Calculated properties

We ran PBEsol+DMFT on tetragonal SeV2 in P4/nmm and found that its Sommerfeld parameter γ is 7.614 mJ/(mol K²).
We ran PBEsol+DMFT on Ti4O5 in I4/m (+2% biaxial strain in the (001) plane, other dimensions held) and found that its Sommerfeld parameter γ is 14.562 mJ/(mol K²).